When MgNi2O3 [Immm] is calculated with r2SCAN+U, the energy of formation is -1.8 eV per atom.